Computed values

crystal  symmetry  method  result  expt.
YSc2In  P4/mmm  r²SCAN  E above hull 42 meV/atom; cohesive energy 3.98 eV atom⁻¹; DOS at the Fermi level 0.81 per eV per atom; bare linear specific-heat coefficient γb 7.68 mJ/(mol K²); mass density 4.84 g cm⁻³  -
Mg2TeSe  P3m1  r2SCAN+rVV10  entropy of lattice vibrations at 50 K 22.0 J/(mol K); entropy of lattice vibrations at 100 K 53.6 J/(mol K); entropy of lattice vibrations at 200 K 105.2 J/(mol K); entropy of lattice vibrations at 298 K 140.8 J/(mol K); entropy of lattice vibrations at 600 K 208.0 J/(mol K); entropy of lattice vibrations at 1000 K 258.4 J/(mol K)  -
Sr2FeReO6 (SFRO)  C2/m  r2SCAN+U  E above hull 0.0 meV/atom; DOS at the Fermi level 0.22 per eV per atom; bare linear specific-heat coefficient γb 5.1 mJ/(mol K²); mass density 6.85 g cm⁻³; ΔEf with SOC -2.483 eV atom⁻¹  -
C2H5LiS  P21/c  r2SCAN+rVV10  entropy of lattice vibrations at 50 K 12.6 J/(mol K); entropy of lattice vibrations at 100 K 36.0 J/(mol K); entropy of lattice vibrations at 200 K 80.1 J/(mol K); entropy of lattice vibrations at 298 K 116.1 J/(mol K); entropy of lattice vibrations at 600 K 202.5 J/(mol K); entropy of lattice vibrations at 1000 K 285.3 J/(mol K)  -
CaPd2SiP  I4mm  PBEsol+DMFT  Sommerfeld coefficient γ 4.495 mJ/(mol K²)  -
NbZr5C6  P-3m1  PBEsol+DMFT  Sommerfeld coefficient γ 7.93 mJ/(mol K²)  -
LaAgOS (lanthanum silver oxysulfide)  P4/nmm  r²SCAN  entropy of lattice vibrations at 50 K 20.4 J/(mol K); entropy of lattice vibrations at 100 K 51.6 J/(mol K); entropy of lattice vibrations at 200 K 101.2 J/(mol K); entropy of lattice vibrations at 298 K 136.0 J/(mol K); entropy of lattice vibrations at 600 K 202.0 J/(mol K); entropy of lattice vibrations at 1000 K 252.4 J/(mol K)  -
Ca2AgZn2P3  P63/mmc  r²SCAN  E above hull 39 meV/atom; cohesive energy 3.34 eV atom⁻¹; DOS at the Fermi level 0.03 per eV per atom; bare linear specific-heat coefficient γb 0.48 mJ/(mol K²); mass density 4.29 g cm⁻³  -
HfNb3CN3  Amm2  PBEsol+DMFT  Sommerfeld coefficient γ 5.840 mJ/(mol K²)  -
GeO2  I-4m2  r²SCAN  entropy of lattice vibrations at 50 K 6.0 J/(mol K); entropy of lattice vibrations at 100 K 17.1 J/(mol K); entropy of lattice vibrations at 200 K 39.3 J/(mol K); entropy of lattice vibrations at 298 K 57.9 J/(mol K); entropy of lattice vibrations at 600 K 100.2 J/(mol K); entropy of lattice vibrations at 1000 K 135.6 J/(mol K)  GeO2 (phase not stated): standard entropy = 55.3 J/(mol K) (298 K)
PrRuSi2  P21/m  r²SCAN  E above hull 0.0 meV/atom; DOS at the Fermi level 0.39 per eV per atom; bare linear specific-heat coefficient γb 3.68 mJ/(mol K²); mass density 6.61 g cm⁻³  -
TiCo5  Cmmm  r²SCAN  E above hull 39 meV/atom; cohesive energy 4.82 eV atom⁻¹; DOS at the Fermi level 0.64 per eV per atom; bare linear specific-heat coefficient γb 9.00 mJ/(mol K²); mass density 8.31 g cm⁻³  -